Calculated properties

compound, symmetry, functional, result
monoclinic RhPd3B2, #12, r²SCAN, number of electrons in occupied 4d states per Rh atom 8.2; DOS-weighted average of E − E_F over occupied Rh 4d states -3.29 eV; number of electrons in occupied 4d states per Pd atom 9.2; DOS-weighted average of E − E_F over occupied Pd 4d states -3.49 eV; number of electrons in occupied 2p states per B atom 2.3; DOS-weighted average of E − E_F over occupied B 2p states -4.79 eV
tetragonal ScNb2Ga2, #127, r²SCAN, number of electrons in occupied 3d states per Sc atom 1.8; DOS-weighted average of E − E_F over occupied Sc 3d states -1.21 eV; number of electrons in occupied 4d states per Nb atom 4.4; DOS-weighted average of E − E_F over occupied Nb 4d states -1.55 eV; number of electrons in occupied 4s states per Ga atom 1.0; DOS-weighted average of E − E_F over occupied Ga 4s states -6.74 eV
tetragonal LaPd4Sb2, #136, r²SCAN, number of electrons in occupied 5d states per La atom 2.2; DOS-weighted average of E − E_F over occupied La 5d states -2.67 eV; number of electrons in occupied 4f states per La atom 0.2; DOS-weighted average of E − E_F over occupied La 4f states -1.84 eV; number of electrons in occupied 4d states per Pd atom 9.4; DOS-weighted average of E − E_F over occupied Pd 4d states -2.95 eV
FrCuFeF6, P1, r2SCAN+U, number of electrons in occupied 3d states per Cu atom 9.1; band center ε_3d − E_VBM of occupied Cu states -2.09 eV; number of electrons in occupied 3d states per Fe atom 5.5; band center ε_3d − E_VBM of occupied Fe states -6.88 eV; number of electrons in occupied 2p states per F atom 5.7; band center ε_2p − E_VBM of occupied F states -4.23 eV
PbNb5Se8, C2/m, r²SCAN, number of electrons in occupied 6s states per Pb atom 1.9; DOS-weighted average of E − E_F over occupied Pb 6s states -8.69 eV; number of electrons in occupied 6p states per Pb atom 1.7; number of electrons in occupied 4d states per Nb atom 4.2; DOS-weighted average of E − E_F over occupied Nb 4d states -2.93 eV; number of electrons in occupied 4p states per Se atom 4.4
tetragonal K4Li2TiGe4O13, #104, r²SCAN, number of electrons in occupied 3p states per K atom 6.0; band center ε_3p − E_VBM of occupied K states -11.33 eV; number of electrons in occupied 3d states per Ti atom 2.0; band center ε_3d − E_VBM of occupied Ti states -2.13 eV; number of electrons in occupied 4s states per Ge atom 0.5; band center ε_4s − E_VBM of occupied Ge states -6.87 eV
Aurivillius-phase SrBi2Nb2O9, #36, r²SCAN, number of electrons in occupied 6s states per Bi atom 1.8; band center ε_6s − E_VBM of occupied Bi states -7.84 eV; number of electrons in occupied 6p states per Bi atom 1.3; band center ε_6p − E_VBM of occupied Bi states -3.12 eV; number of electrons in occupied 4d states per Nb atom 2.5; band center ε_4d − E_VBM of occupied Nb states -3.66 eV
AgPtIrO6, P-31c, r²SCAN, number of electrons in occupied 2p states per O atom 4.8; DOS-weighted average of E − E_F over occupied O 2p states -4.15 eV
orthorhombic ScPtIn, #62, r²SCAN, number of electrons in occupied 5p states per In atom 2.4; DOS-weighted average of E − E_F over occupied In 5p states -3.26 eV
tetragonal KPbLaCl6, #102, r2SCAN+rVV10, number of electrons in occupied 4f states per La atom 0.2; band center ε_4f − E_VBM of occupied La states -1.08 eV; number of electrons in occupied 3p states per Cl atom 5.5; band center ε_3p − E_VBM of occupied Cl states -1.36 eV
cubic ScNiPtIn, #216, r²SCAN, number of electrons in occupied 3d states per Sc atom 1.9; DOS-weighted average of E − E_F over occupied Sc 3d states -2.67 eV; number of electrons in occupied 3d states per Ni atom 8.9; DOS-weighted average of E − E_F over occupied Ni 3d states -1.71 eV; number of electrons in occupied 5d states per Pt atom 9.0; DOS-weighted average of E − E_F over occupied Pt 5d states -3.78 eV
cubic Rb2PoCl6, #225, r2SCAN+rVV10, number of electrons in occupied 4p states per Rb atom 6.0; band center ε_4p − E_VBM of occupied Rb states -9.10 eV; number of electrons in occupied 6p states per Po atom 2.5; number of electrons in occupied 3p states per Cl atom 5.5; band center ε_3p − E_VBM of occupied Cl states -1.63 eV
monoclinic Au5Ge2, #15, r²SCAN, number of electrons in occupied 5d states per Au atom 9.7; DOS-weighted average of E − E_F over occupied Au 5d states -4.56 eV; number of electrons in occupied 4s states per Ge atom 1.7; DOS-weighted average of E − E_F over occupied Ge 4s states -8.39 eV; number of electrons in occupied 4p states per Ge atom 2.7; DOS-weighted average of E − E_F over occupied Ge 4p states -3.98 eV
monoclinic LiTl2GaI4, #10, r2SCAN+rVV10, number of electrons in occupied 5p states per I atom 5.3; band center ε_5p − E_VBM of occupied I states -2.59 eV
monoclinic Rh2Sn5, #15, r²SCAN, number of electrons in occupied 4d states per Rh atom 8.5; DOS-weighted average of E − E_F over occupied Rh 4d states -2.69 eV; number of electrons in occupied 5s states per Sn atom 1.5; DOS-weighted average of E − E_F over occupied Sn 5s states -7.26 eV; number of electrons in occupied 5p states per Sn atom 2.4; DOS-weighted average of E − E_F over occupied Sn 5p states -3.47 eV
monoclinic MgSO4·H2O, #15, r²SCAN, number of electrons in occupied 1s states per H atom 0.4; band center ε_1s − E_VBM of occupied H states -7.34 eV; number of electrons in occupied 3p states per S atom 1.2; band center ε_3p − E_VBM of occupied S states -6.11 eV; number of electrons in occupied 2p states per O atom 5.0; band center ε_2p − E_VBM of occupied O states -3.16 eV
La4Cu3Ge, Pmm2, r²SCAN, number of electrons in occupied 4s states per Ge atom 1.4; DOS-weighted average of E − E_F over occupied Ge 4s states -8.19 eV; number of electrons in occupied 4p states per Ge atom 3.0; DOS-weighted average of E − E_F over occupied Ge 4p states -1.92 eV
cubic TaCoCuAl, #216, r²SCAN, number of electrons in occupied 5d states per Ta atom 4.2; DOS-weighted average of E − E_F over occupied Ta 5d states -3.08 eV; number of electrons in occupied 3d states per Co atom 7.9; DOS-weighted average of E − E_F over occupied Co 3d states -2.23 eV; number of electrons in occupied 3d states per Cu atom 9.7; DOS-weighted average of E − E_F over occupied Cu 3d states -4.00 eV
hexagonal Mg5Pd, #189, r²SCAN, number of electrons in occupied 4d states per Pd atom 9.7; DOS-weighted average of E − E_F over occupied Pd 4d states -2.97 eV
KNa2AcI6, R3, r2SCAN+rVV10, number of electrons in occupied 3p states per K atom 6.0; band center ε_3p − E_VBM of occupied K states -12.38 eV; number of electrons in occupied 6d states per Ac atom 1.7; number of electrons in occupied 5f states per Ac atom 0.5; band center ε_5f − E_VBM of occupied Ac states -1.55 eV; number of electrons in occupied 5p states per I atom 5.5
tetragonal V3Rh2, #139, r²SCAN, number of electrons in occupied 3d states per V atom 3.9; DOS-weighted average of E − E_F over occupied V 3d states -2.01 eV; number of electrons in occupied 4d states per Rh atom 8.3; DOS-weighted average of E − E_F over occupied Rh 4d states -3.13 eV
Sr3UO6, P21/c, r²SCAN, number of electrons in occupied 6d states per U atom 1.8; band center ε_6d − E_VBM of occupied U states -2.78 eV; number of electrons in occupied 5f states per U atom 2.4; band center ε_5f − E_VBM of occupied U states -1.54 eV; number of electrons in occupied 2p states per O atom 4.9; band center ε_2p − E_VBM of occupied O states -1.58 eV
trigonal Sc3Co8Sn, #156, r²SCAN, number of electrons in occupied 5p states per Sn atom 3.3; DOS-weighted average of E − E_F over occupied Sn 5p states -3.96 eV
orthorhombic Mg5In4Ga2, #55, r²SCAN, number of electrons in occupied 4p states per Ga atom 2.9; DOS-weighted average of E − E_F over occupied Ga 4p states -3.00 eV
TiVSe4, C2/m, r2SCAN+rVV10, number of electrons in occupied 3d states per Ti atom 2.7; DOS-weighted average of E − E_F over occupied Ti 3d states -2.76 eV; number of electrons in occupied 3d states per V atom 3.7; DOS-weighted average of E − E_F over occupied V 3d states -2.19 eV; number of electrons in occupied 4p states per Se atom 4.4; DOS-weighted average of E − E_F over occupied Se 4p states -2.92 eV
Ca2La4As3N2, I4/mmm, r2SCAN+rVV10, number of electrons in occupied 5d states per La atom 1.7; DOS-weighted average of E − E_F over occupied La 5d states -2.84 eV; number of electrons in occupied 4f states per La atom 0.2; DOS-weighted average of E − E_F over occupied La 4f states -2.20 eV; number of electrons in occupied 4s states per As atom 1.6; DOS-weighted average of E − E_F over occupied As 4s states -10.39 eV
orthorhombic NbVCr, #74, r²SCAN, number of electrons in occupied 4d states per Nb atom 4.2; DOS-weighted average of E − E_F over occupied Nb 4d states -1.98 eV; number of electrons in occupied 3d states per V atom 3.9; DOS-weighted average of E − E_F over occupied V 3d states -1.68 eV; number of electrons in occupied 3d states per Cr atom 5.2; DOS-weighted average of E − E_F over occupied Cr 3d states -1.76 eV
hexagonal Ba3ZnTiWO9, #186, r²SCAN, number of electrons in occupied 5d states per W atom 3.1; band center ε_5d − E_VBM of occupied W states -4.24 eV; number of electrons in occupied 2p states per O atom 5.1; band center ε_2p − E_VBM of occupied O states -2.00 eV
tetragonal Cr2PdPt9, #123, r²SCAN, number of electrons in occupied 3d states per Cr atom 4.8; DOS-weighted average of E − E_F over occupied Cr 3d states -2.24 eV; number of electrons in occupied 4d states per Pd atom 9.3; DOS-weighted average of E − E_F over occupied Pd 4d states -2.82 eV; number of electrons in occupied 5d states per Pt atom 8.9; DOS-weighted average of E − E_F over occupied Pt 5d states -3.56 eV
monoclinic Ra2Y(BO3)2Cl, #11, r²SCAN, number of electrons in occupied 4d states per Y atom 1.2; band center ε_4d − E_VBM of occupied Y states -3.19 eV; number of electrons in occupied 2p states per B atom 1.1; band center ε_2p − E_VBM of occupied B states -3.99 eV; number of electrons in occupied 2p states per O atom 5.0; band center ε_2p − E_VBM of occupied O states -2.36 eV
tetragonal CaY2Sn2, #127, r²SCAN, number of electrons in occupied 4d states per Y atom 2.1; DOS-weighted average of E − E_F over occupied Y 4d states -1.60 eV; number of electrons in occupied 5s states per Sn atom 1.4; DOS-weighted average of E − E_F over occupied Sn 5s states -7.60 eV; number of electrons in occupied 5p states per Sn atom 3.3; DOS-weighted average of E − E_F over occupied Sn 5p states -2.26 eV
orthorhombic SrGa2AlGe, #44, r²SCAN, number of electrons in occupied 4s states per Ga atom 1.1; DOS-weighted average of E − E_F over occupied Ga 4s states -6.84 eV; number of electrons in occupied 4p states per Ga atom 2.3; DOS-weighted average of E − E_F over occupied Ga 4p states -3.82 eV; number of electrons in occupied 3p states per Al atom 2.0; DOS-weighted average of E − E_F over occupied Al 3p states -4.28 eV